{"compound": "AgNbMoO6", "space_group": "P-31c", "method": "DFT-r2SCAN", "average volume per atom [Å³/atom]": 13}
{"compound": "TaN(10-10) (P-6m2) deposited on TiNiSn(100)", "method": "r2SCAN+rVV10", "minimum interfacial distance [Å]": 1.98, "interfacial dipole energy [eV]": 1.13}